Computed values

formula & symmetry & system & method & remark & formation energy with the Fermi level at midgap [eV] \\
\hline
CdBeTe₂ & I-42d & V_{Cd}, in the growth that favours it most & r2SCAN+rVV10 with HSE06 band edges & - & 0.16 \\
ZnSO4 & Pnma & Mg on Zn's site, in the growth that favours it most & r2SCAN with HSE06 band edges & By its imaginary polar vibration the perfect crystal would distort at 0 K, and these numbers are for the undistorted form & -0.07 \\
Ag₂VO₂(AsO₄) & P-1 & Hᵢ, in the growth that favours it most & r2SCAN with HSE06 band edges & - & 0.45 \\
zinc-blende gallium arsenide & F-43m & Al_{Ga}, in the growth that favours it most & r2SCAN with HSE06 band edges & - & 0.03 \\